Simulation summary

compound; symmetry; system; theory; remark; result; expt.
Na3Cr3SiS8; R-3m, #166; -; r2SCAN meta-GGA; -; site-averaged Cr spin moment (incl. induced contributions) 3 Bohr magnetons; -
rhombohedral LaCuO3; -; -; r2SCAN meta-GGA; -; D(E) averaged from about 0.2 eV below to about 0.2 eV above EF 0.258 states/eV per atom; -
scheelite-type CaMoO4; I41/a; +2% biaxial strain in the (110) plane; r2SCAN meta-GGA; -; "lowest zone-centre optic mode frequency (negative when imaginary) 109.1 cm^-1; ⟨ε∞⟩ 3.675; directionally averaged long-wavelength refractive index 1.917"; unstrained CaMoO4 (powellite, tetragonal, I41/a): refractive index 1.974 (at 589 nm)
ordered Cd0.5Zn0.5Te; R3m, #160; N incorporated on the Te sublattice (N_{Te}), 3a site at x = 0, y = 0, z = 0.62, growth conditions giving the lowest defect formation energy; r2SCAN+rVV10 with HSE06 band edges; -; "formation energy at the VBM for charge state 0 2.80 eV; formation energy at the VBM for charge state -1 2.86 eV"; -
promethium indium tin bromide (PmInSnBr6); P-31c, #163; -; r2SCAN+rVV10 shifted to the HSE06 gap; 4f levels left out; "direct absorption onset at α = 1 μm⁻¹ 3.48 eV; theoretical absorption edge offset above Eg 0.18 eV; direct absorption onset at α = 10 μm⁻¹ 3.75 eV; direct optical absorption coefficient α at λ = 589 nm 0.00 per μm; ideal PCE at 0.5 μm absorber thickness (direct transitions only) 1.3 %"; -
gold gallium tin antimonide (Au4GaSn2Sb); P2/m, #10; -; r2SCAN meta-GGA; elastically unstable; "elastic modulus c44 36.8 GPa; elastic modulus c55 30.4 GPa; elastic modulus c66 13.0 GPa; elastic modulus c15 -24.2 GPa; elastic modulus c25 21.9 GPa; elastic modulus c35 -1.0 GPa"; -
CS2; P42/mnm; at 2 GPa; HSE06+D3; -; "a-axis length 4.950 Å; unit-cell edge length c 5.734 Å; mass per unit volume 1.799 g/cm^3; nearest-neighbor distance averaged over all atoms 1.538 Å; min. NN distance for C 1.538 Å"; CS2 (phase not stated) at ambient pressure: density 1.5539 g/cm³ (157.5 K)
C7H5Cl2NO2; P-1, #2; keeping the C7H5Br2NO2 lattice; r2SCAN+D3(BJ); doubtful; conduction-band effective mass 6.01 m₀; -
AlSe; P63mc; -; r2SCAN+rVV10; -; theoretical min. direct gap 2.64 eV; -
ordered AlSb0.75As0.25; P-43m, #215; (110) surface, outermost layer Al, subsurface 2 Sb, from the bulk band edges; HSE06 hybrid DFT; -; surface ionization potential 5.34 eV; -
Sr3PaO6; P21/c; -; r2SCAN meta-GGA; the magnetic order is undecided; net magnetic moment μ 0.10 μB/atom; -
Nb2CrMn3; R-3m; -; r2SCAN meta-GGA; -; net magnetic moment μ 0.77 μB/atom; -
Li2CdSiO4; Pmn21, #31; absolute temperature 600 K; r2SCAN meta-GGA; -; "cubic anharmonicity of the forces at classical thermal amplitudes as a percentage of the harmonic term 24; % of heat-carrying phonon scattering from 4ph processes 12; wave-like tunneling share of κL in percent 16"; -
strontium calcium sulfide (SrCa2S3); P-3m1, #164; -; r2SCAN meta-GGA; -; cell volume per atom 24.6 A^3/atom; -
beta-gallium sesquioxide; -; under biaxial strain of +3% in the (010) plane, other dimensions fixed; DD-r2SCANH; -; theoretical direct gap Eg,dir 4.940 eV; unstrained Ga2O3 (β, C2/m): smallest direct gap 4.9 eV (ARPES)
cesium lead sulfide (Cs2PbS2); P21/c, #14; -; HSE06 hybrid DFT; -; theoretical energy band gap 2.43 eV; -